Calculated properties

## NiNbSbO6 (P42nm)
r²SCAN+U results
total magnetic moment per atom: 0.0 Bohr magnetons per atom

## Co5In2Ni (R3m)
HISS results
remark: doubtful: the cells may be in different spin or electronic states, so their differences needn't come from the stated change
total magnetic moment per atom: 1.4 Bohr magnetons per atom

## Ca2PuO4 (Pbam)
DFT-r2SCAN results
total magnetic moment per atom: 0.0 Bohr magnetons per atom

## HfTi8PbSi2C6 (R3m)
DFT-r2SCAN results
total magnetic moment per atom: 0.0 Bohr magnetons per atom

## Mg3MnFe2Pt6 (Cmmm)
DFT-r2SCAN results
remark: not the ground state
total magnetic moment per atom: 1.0 Bohr magnetons per atom

## Cs2RbCdF6 (Fm-3m)
DFT-r2SCAN results
total magnetic moment per atom: 0.1 Bohr magnetons per atom

## TlCrWO6 (P312)
r²SCAN+U results
total magnetic moment per atom: 0.0 Bohr magnetons per atom

## LaGdO2 (I41/amd)
DFT-r2SCAN results
total magnetic moment per atom: 0.0 Bohr magnetons per atom